Formula & Symmetry & Method & Result \\
\hline
MnCoRhSi & P4/nmm & r²SCAN & unit cell volume 96.48 Å³; number of formula units Z 2 \\
monoclinic V₂NiCu intermetallic & Pm, No. 6 & r²SCAN & cell volume V 968.8 Å³; number of formula units Z 20 \\
CsCl-type RuZr & - & WC & volume of the unit cell 33.93 Å³; number of atoms in the cell 2 \\
AgO & P21/c & HSE & conventional cell volume (Z = 4) 111.9 Å³ \\
trigonal strontium magnesium zinc nitride SrMgZnN₂ & P3m1, No. 156 & r²SCAN & volume of the unit cell 69.10 Å³; number of atoms in the cell 5; volume per atom 13.82 Å³ \\
orthorhombic CaScNi₁₀ intermetallic & Pmmm, No. 47 & r²SCAN & unit cell volume (Z = 1) 155.3 Å³ \\
MgZn5Se6 & P3m1 & DFT-LDA & volume of the unit cell (Z = 1) 267.8 Å³ \\
trigonal ordered Ge₀.₇₅Sn₀.₂₅ & P3̄m1, No. 164 & GGA-PBE & unit cell volume 215.2 Å³; number of atoms in the cell 8 \\
hcp Co & P63/mmc & r²SCAN0 & unit cell volume (2 atoms) 25.66 Å³; volume per atom 12.83 Å³ \\
cubic TiPt₆In intermetallic & Fm3̄m, No. 225 & r²SCAN & volume of the conventional unit cell 501.4 Å³; number of formula units Z 4 \\
SmDyEr2N4 & P2/m & r²SCAN & volume of the conventional unit cell 117.4 Å³; number of formula units Z 1 \\
monoclinic CaSnSiO₅ & C2/c, No. 15 & r²SCAN & unit cell volume (Z = 4) 392.0 Å³ \\
monoclinic thallium barium bismuth sulfide TlBa₂BiS₄ & P2/c, No. 13 & r²SCAN+rVV10 & volume of the unit cell 478.7 Å³; number of atoms in the cell 16; volume per atom 29.92 Å³ \\
hexagonal lead monotelluride & P6₃/mmc, No. 194 & PET-OMAD-S (machine-learned potential) & unit-cell volume 135.9 Å³; number of atoms in the cell 4; volume per atom 33.98 Å³ \\
cubic platinum aluminum germanide PtAlGe & F4̄3m, No. 216 & GGA-PBEsol & volume of the conventional unit cell (Z = 4) 207.5 Å³ \\
orthorhombic cobalt iridium chloride CoIrCl₆ & F222, No. 22 & r²SCAN+rVV10 & conventional cell volume 1747 Å³; number of atoms in the cell 64 \\
CsNaLiTaS4 & I-4 & r²SCAN+D3(BJ)+SOC & cell volume 433.7 Å³; number of formula units Z 2; volume per atom 27.11 Å³ \\
beta-copper monochloride & - & MACE-MPA-0 (machine-learned potential) & cell volume (Z = 2) 80.21 Å³; volume per atom 20.05 Å³ \\
rhombohedral ordered AgAl₀.₂₅Ga₀.₇₅OSe & R3m, No. 160 & PBE+D3(BJ) & unit cell volume (hexagonal axes) 808.9 Å³; number of atoms in the cell 48 \\
tetragonal zirconium nitride iodide & P4/nmm, No. 129 & MACE-MPA-0+D3(BJ) (machine-learned potential) & conventional cell volume (Z = 2) 133.7 Å³; volume per atom 22.28 Å³ \\
trigonal ordered Sc₀.₅Ga₀.₅N & P3m1, No. 156 & r²SCAN & cell volume (4 atoms) 51.88 Å³ \\
tetragonal SiGeC₂ & P4̄m2, No. 115 & DFT-LDA & conventional cell volume 43.38 Å³; number of formula units Z 1; volume per atom 10.85 Å³ \\
rhombohedral K₂SnSi₂O₇ & R3̄, No. 148 & r²SCAN+rVV10 & unit cell volume (hexagonal axes, Z = 3) 481.0 Å³ \\
half-Heusler FeTiTe & - & r²SCAN+rVV10 & conventional cell volume 197.8 Å³; number of formula units Z 4 \\